Crystal & Symmetry & Functional & Reflectance (450 nm) [%] & Reflectance (550 nm) [%] & Reflectance (633 nm) [%] & Reflectance (650 nm) [%] \\
\hline
LaPt$_2$Zr$_2$ & I4/mmm, tetragonal & r²SCAN & 45 & 56 & 53 & 53 \\